First-principles data

- monoclinic BiS2 (bismuth disulfide) [No. 4]: r2SCAN+D3(BJ) unit cell volume 287.4 Å³, number of atoms in the cell 12
- pyrite-type ruthenium ditelluride: PET-OMAD-S (machine-learned potential) unit cell volume (Z = 4) 261.7 Å³
- Na2CdSnSe4 [I-42m]: r2SCAN+rVV10 volume of the conventional unit cell 481.0 Å³, number of atoms in the cell 16
- hexagonal Zr3Nb2Os3 [No. 193]: PBEsol cell volume V 286.2 Å³, number of formula units Z 2
- monoclinic Ba2UO2Cl2F4 [No. 12]: r2SCAN cell volume (Z = 2) 438.7 Å³, volume per atom 19.94 Å³
- cubic CaCu3Pt4O12 [No. 204]: r2SCAN conventional cell volume 422.4 Å³, number of atoms in the cell 40, volume per atom 10.56 Å³
- cubic perovskite KMgF3 [Pm-3m]: LDA volume of the conventional unit cell 61.08 Å³, number of formula units Z 1, volume per atom 12.22 Å³
- kesterite-type CZTSe: PBEsol cell volume (16 atoms) 363.6 Å³
- rhombohedral MgPb5Se6 [No. 155]: PBEsol unit-cell volume (hexagonal axes, 36 atoms) 1189 Å³
- orthorhombic Y3PSb2 [No. 69]: LDA unit-cell volume (24 atoms) 614.6 Å³, volume per atom 25.61 Å³
- Pb7S5Se2 [R-3m]: LDA unit cell volume (hexagonal axes) 1058 Å³, number of formula units Z 3
- monoclinic MgSiO3 (magnesium metasilicate) [No. 12]: SevenNet-l3i5 (machine-learned potential) unit-cell volume (Z = 4) 188.4 Å³, volume per atom 9.421 Å³